First-principles data

Q: What does r²SCAN give for a neutral selenium-site vacancy (VSe) (next to 1 Cd and 3 Hg) in HgCd5S3Se3 in P3m1 (48-atom cell, from the pure elements)?
A: The formation energy is 2.02 eV.

Task: estimate the r2SCAN with HSE06 band edges result for aluminum-site chromium (CrAl) in Al4GeO8 in C2/m (site 4i at 0.46 0 0.29).
Answer: E_ZPL (electron capture, initial charge +1) 3.14 eV, d_FC (electron capture, initial charge state +1) 1.41 eV, ⟨ħω⟩ (e⁻ capture, initial q = +1) 88 meV, lower limit of the Huang-Rhys parameter for electron capture at q = +1 16.1, classical barrier for nonradiative electron capture in the +1 charge state 0.53 eV and emission maximum assuming radiative electron capture by a center of charge +1 1.73 eV

Q: What does r2SCAN+U give for TiWO10P2 in P21?
A: The ρ is 3.99 g/cm3 and the energy above the lowest-energy combination of other phases is 29 meV atom⁻¹.

Task: estimate the r2SCAN+rVV10 result for C2/m Sr2Ru3O10(110) on R-3m RbNdS2(10-14) (remark: this method failed a lab check: work of separation).
Answer: ideal work of separation 0.86 J/m2

Q: What does r²SCAN give for Ti4SmN6 in Cmcm?
A: The ω_p,min over all directions is 1.37 eV, the largest principal plasma frequency is 3.79 eV, the plasma frequency along the a axis is 3.79 eV, the ω_p (E ∥ b) is 1.67 eV, the plasma frequency ω_p along c is 1.37 eV and the root mean square Fermi velocity is 4.08 10⁵ m/s.

Q: What does r²SCAN give for ZnRh9Mo2 in P4/mmm?
A: The CIE 1976 lightness is 89, the CIE a* is -2, the b* (CIELAB color) is 1 and the chroma in the CIE L*a*b* colour space is 2.

Q: What does r2SCAN+rVV10 give for Ag3ScSb2 in P4/nmm?
A: The volume is 20.6 Å³/atom.

Task: estimate the r2SCAN+rVV10 result for the (001) surface of MnBaC in P4/nmm.
Answer: surface formation energy 0.50 J/m2